DFT results

Q: What does LDA give for BaCaRuO₄ (I4mm)?
A: The net moment is 0.00 μB/formula unit.

Task: estimate the r²SCAN result for ZrMn4As2 (P42/mnm).
Answer: net moment 0.00 μB/formula unit

Q: What does HSE06 give for HoBi₂O₄I (P4/mmm) (remark: other calculations of this phase find no net moment)?
A: The net moment is 4.0 μB/formula unit.

Q: What does r²SCAN give for MnCoAl₄ (F222)?
A: The net moment is 0.00 μB/formula unit.

Q: What does r²SCAN give for AlPSe₄ (I4̄)?
A: The net moment is 0.00 μB/formula unit.

Q: What does HSEsol give for Cr2OSCl2 (Pmm2) (remark: another spin order may be lower)?
A: The net moment is 6.0 μB/formula unit.

Q: What does PBE give for MoFeP (P6̄2m)?
A: The net moment is 0.40 μB/formula unit.

Q: What does LDA give for TiVO₄ (I4̄m2)?
A: The net moment is 0.97 μB/formula unit.

Q: What does r²SCAN+U give for SrCaMn₂O₆ (Pmc2₁)?
A: The net moment is 0.00 μB/formula unit.

Task: estimate the PBEsol result for Fe₃Sn (P6₃/mmc).
Answer: net moment 6.56 μB/formula unit

Task: estimate the r²SCAN result for ScFeSi (Pnma).
Answer: net moment 0.00 μB/formula unit

Task: estimate the r²SCAN+U result for NiAlCrO₄ (P4₁).
Answer: net moment 1.00 μB/formula unit

Task: estimate the r²SCAN+rVV10 result for CsHgNpS₃ (Cmcm).
Answer: net moment 4.00 μB/formula unit

Q: What does r²SCAN give for Sr₂Mn₂CuAs₂O₂ (I4̄m2)?
A: The net moment is 0.13 μB/formula unit.

Task: estimate the r²SCAN+U result for Ra₂MnPaO₆ (I4/mmm).
Answer: net moment 0.00 μB/formula unit

Task: estimate the r²SCAN result for YIn3O6 (C2).
Answer: net moment 0.00 μB/formula unit

Task: estimate the r²SCAN result for KSi₂N₃ (Pbcn).
Answer: net moment 0.00 μB/formula unit

Task: estimate the r²SCAN result for Y2NiIr (P21/m).
Answer: net moment 0.00 μB/formula unit

Task: estimate the PBE result for NbPt₃ (Pmmn).
Answer: net moment 0.00 μB/formula unit

Q: What does r²SCAN give for NaPt₃O₆ (Cmmm) (remark: the magnetic order is undecided)?
A: The net moment is 0.62 μB/formula unit.

Task: estimate the r²SCAN+U result for CePu₂O₄ (Fd3̄m).
Answer: net moment 11.97 μB/formula unit

Q: What does r²SCAN give for Ta₄Ru₂Rh₇Pt₇ (P4/mmm)?
A: The net moment is 0.00 μB/formula unit.

Q: What does r²SCAN+U give for Mg₂FeScMo₂O₈ (Pmma)?
A: The net moment is 0.00 μB/formula unit.

Q: What does r²SCAN give for YCr₄P₂ (P4₂/mnm)?
A: The net moment is 0.00 μB/formula unit.